Task: estimate the rVV10 result for Sn2S3Se (P3m1).
Answer: cell volume V 145.3 Å³ and number of formula units Z 1

Task: estimate the r2SCAN+rVV10 result for SnZr3STe7 (P3m1).
Answer: volume of the unit cell 365.6 Å³ and number of formula units Z 1

Q: What does PBE+U give for Ag6Mo10O33 (P-1) (remark: it relaxed far from the starting structure)?
A: The unit cell volume is 724.2 Å³ and the number of formula units Z is 1.

Task: estimate the rev-vdW-DF2 result for NbRuSi (F-43m).
Answer: volume of the conventional unit cell (Z = 4) 206.8 Å³

Q: What does r2SCAN+rVV10 give for vanadium arsenide (P63/mmc)?
A: The volume of the conventional unit cell is 64.60 Å³, the number of formula units Z is 2 and the volume per atom is 16.15 Å³.

Task: estimate the PET-OMat-S (machine-learned potential) result for TaCrN2 (Imm2).
Answer: volume of the unit cell 76.60 Å³, number of atoms in the cell 8 and volume per atom 9.575 Å³

Task: estimate the r²SCAN result for Si2GeSn (Cm).
Answer: unit-cell volume 574.5 Å³ and number of formula units Z 6

Q: What does PET-OMat-S (machine-learned potential) give for SrPb2Te3 (P-3m1)?
A: The cell volume V (Z = 1) is 218.8 Å³.

Q: What does r²SCAN give for WRe2Ni9 (P63/mmc)?
A: The conventional cell volume (Z = 2) is 276.5 Å³.

Task: estimate the PET-MAD-S 1.6 (machine-learned potential) result for Ra2GeO4 (I4/mmm).
Answer: unit cell volume 224.6 Å³, number of formula units Z 2 and volume per atom 16.04 Å³

Task: estimate the r²SCAN result for ScRuRhGa (Pmmm).
Answer: unit cell volume (4 atoms) 58.92 Å³

Task: estimate the r2SCAN+U+rVV10 result for NiFeHfO5 (P21/c).
Answer: unit cell volume (64 atoms) 656.0 Å³